Computed values

At the r2SCAN+D3(BJ) level, 1T-HfTe₂ [P3̄m1] shows a unit-cell volume (Z = 1) of 92.12 Å³.
According to AM05, NiPd₃Ge₂Si₂ [Pm] has a unit-cell volume of 116.7 Å³, a number of atoms in the cell of 8 and a volume per atom of 14.58 Å³.
At the HSE06 level, LuSc2S3 [P-3m1] shows a unit-cell volume (Z = 1) of 108.7 Å³ and a volume per atom of 18.12 Å³.
At the PBEsol level, HfAuAl [P-62m] shows a unit-cell volume of 161.2 Å³, a number of formula units Z of 3 and a volume per atom of 17.91 Å³.
At the r2SCAN level, CuNbO3 [Cc] shows a unit-cell volume (20 atoms) of 220.7 Å³.
According to r2SCAN, Ir₃RhCa₂Si₄ [P4̄m2] has a unit-cell volume of 167.0 Å³ and a number of atoms in the cell of 10.
According to r2SCAN, NaBa2Sr2Ta3O12 [Fmmm] has a unit-cell volume of 1104 Å³, a number of formula units Z of 4 and a volume per atom of 13.80 Å³.
According to EAM (force field), B11 CuTi has a unit-cell volume (4 atoms) of 59.39 Å³.
According to r2SCAN, Al₂CuNi [P4/mmm] has a unit-cell volume of 49.04 Å³, a number of formula units Z of 1 and a volume per atom of 12.26 Å³.
At the r2SCAN level, Ta₂Ca₂BaO₈ [R3m] shows a unit-cell volume (hexagonal axes) of 611.4 Å³ and a number of formula units Z of 3.
At the r2SCAN level, GaNiMg₂ [P6₃/mmc] shows a unit-cell volume of 131.5 Å³ and a number of atoms in the cell of 8.
At the SevenNet-l3i5 (machine-learned potential) level, BiK₂SbO₆ [P4/mmm] shows a unit-cell volume of 144.2 Å³ and a number of atoms in the cell of 10.
At the PET-OMat-S+D3(BJ) (machine-learned potential) level, Bi4Sb2S3 [P-3m1] shows a unit-cell volume of 252.0 Å³, a number of formula units Z of 1 and a volume per atom of 28.00 Å³.
According to PBE, Ru₂PbBaO₆ [Imm2] has a unit-cell volume of 260.6 Å³ and a number of atoms in the cell of 20.
According to r2SCAN, AlMn₂ScC [P4/mmm] has a unit-cell volume (5 atoms) of 74.80 Å³.
At the PET-MAD-S 1.6 (machine-learned potential) level, KCsFCl [P4/mmm] shows a unit-cell volume of 131.4 Å³ and a number of atoms in the cell of 4.